Calculated properties

| formula | space group | case | functional | remark | result |
|---|---|---|---|---|---|
| orthorhombic molybdenum diphosphide | Cmc21 | (100)-plane biaxial strain: -1% | PET-MAD-S 1.6 (machine-learned potential) | - | volume 14.6 A^3/atom |
| triclinic NbTe2Br2 | P-1 | with the lattice vectors of NbSe2Br2 | HSE06+D3(BJ) | - | computed direct band gap 0.810 eV |
| monoclinic TaTiSe4 | C2/m | - | r2SCAN+rVV10 | - | ρλ along the worst axis 165 ×10⁻¹⁶ Ω m² |
| tetragonal GaAu3Ag12 | P4/mmm | - | r2SCAN | - | g(EF) 0.27 per eV per atom |
| tetragonal Ir2FeW | P4/mmm | - | LDA | - | N(E) within ~0.2 eV of EF 0.629 states/eV per atom; mean Fermi velocity ⟨vF⟩ 4.160 10⁵ m/s |
| trigonal InVTiC | P-3m1 | - | r2SCAN | metallic, and in good metals electrons carry most of the heat | Wiedemann–Franz electronic thermal conductivity at room temperature 15 W/(m·K); ratio of bulk modulus to shear modulus 1.35; compressional wave velocity 6.58 km s⁻¹; shear sound velocity 4.02 km s⁻¹; mean sound velocity vm 4.44 km s⁻¹; Debye temperature 546 K; minimum lattice contribution to the thermal conductivity 1.4 W/(m·K) |
| InGaZnO4 | P2/m | Li on Zn's site next to a vacancy of Ga, an ordered alloy | HSE06 | the host may rearrange around Li_Zn–v_Ga(-1); Li_Zn–v_Ga can rearrange into a lower defect | total magnetic moment in charge state -1 1 μB |
| tetragonal PtLa2BaO5 | P4/mbm | La-on-Ba antisite defect (La_Ba) | r2SCAN with HSE06 band edges | - | donor level (0/+) above Ev 2.83 eV; donor level (0/+) below Ec 0.84 eV |